Computed values

RPA@PBEsol predicts that PdNi in Cmcm, no. 63 (NSP calculation) (remark: doubtful: it includes the strain energy of another functional's geometry) has an energy with respect to the ferromagnetically initialized state of 156.1 meV per Ni atom.